First-principles data

Crystal, Space group, Theory, Average distance from the Pb site to its 4 nearest neighbors [angstrom]
PbSi5, C2/m, r2SCAN meta-GGA, 2.630